Computed values

Task: estimate the r2SCAN + SOC result for Zr<sub>3</sub>SrO<sub>4</sub>F<sub>6</sub> (Fm-3m).
Answer: magnitude of the valence-band spin splitting 0.00 meV, linear spin-splitting coefficient for holes 0.00 eV Å, conduction band spin-splitting energy 0.00 meV and k-linear conduction-band spin-splitting coefficient 0.00 eV Å

Task: estimate the r2SCAN + SOC result for Sr3ZnPdO6 (R-3c).
Answer: magnitude of the valence-band spin splitting 0.00 meV, linear spin-splitting coefficient for holes 0.00 eV Å, conduction band spin-splitting energy 0.00 meV and k-linear conduction-band spin-splitting coefficient 0.00 eV Å

Task: estimate the r2SCAN + SOC result for C35H27N3O2 (C2).
Answer: magnitude of the valence-band spin splitting 0.00 meV and conduction band spin-splitting energy 0.00 meV

Q: What does r2SCAN + SOC give for Cs3Al2F9 (P63/mmc)?
A: The magnitude of the valence-band spin splitting is 0.00 meV, the linear spin-splitting coefficient for holes is 0.00 eV Å, the conduction band spin-splitting energy is 0.00 meV and the k-linear conduction-band spin-splitting coefficient is 0.00 eV Å.

Q: What does r2SCAN + SOC give for PbRbCs<sub>2</sub>Br<sub>5</sub> (Immm)?
A: The magnitude of the valence-band spin splitting is 0.00 meV, the linear spin-splitting coefficient for holes is 0.00 eV Å, the conduction band spin-splitting energy is 0.00 meV and the k-linear conduction-band spin-splitting coefficient is 0.00 eV Å.

Task: estimate the r2SCAN + SOC result for Cs<sub>3</sub>TlS<sub>2</sub>O<sub>8</sub> (P-3m1).
Answer: magnitude of the valence-band spin splitting 0.00 meV, linear spin-splitting coefficient for holes 0.00 eV Å, conduction band spin-splitting energy 0.00 meV and k-linear conduction-band spin-splitting coefficient 0.00 eV Å

Task: estimate the r2SCAN + SOC result for RuSrO<sub>3</sub> (C2/m).
Answer: magnitude of the valence-band spin splitting 0.00 meV, linear spin-splitting coefficient for holes 0.00 eV Å, conduction band spin-splitting energy 0.00 meV and k-linear conduction-band spin-splitting coefficient 0.00 eV Å

Q: What does r2SCAN + SOC give for euclase (BeAlSiO<sub>5</sub>H)?
A: The magnitude of the valence-band spin splitting is 0.00 meV, the linear spin-splitting coefficient for holes is 0.00 eV Å, the conduction band spin-splitting energy is 0.00 meV and the k-linear conduction-band spin-splitting coefficient is 0.00 eV Å.